Calculated properties

At the r2SCAN+rVV10 level, the Y-Ru-Ga compound Y2RuGa (P4/mmm) shows a net magnetic moment of 0.00 μB/formula unit.